Computed values

Within r²SCAN, KNaCu2TeSe (space group P-3m1) is found to have a volume of 24 Å³/atom. Within HISS, Ta4Mo (space group #166) (+2.25% axial strain in the [11-20] direction) is found to have a volume of 18 Å³/atom.